DFT results

[r2SCAN+rVV10] monoclinic InBiS2 in C2/m, monoclinic: optical dielectric constant (real part, 633 nm) = 13, imaginary part of the dielectric constant at a wavelength of 633 nm = 5.4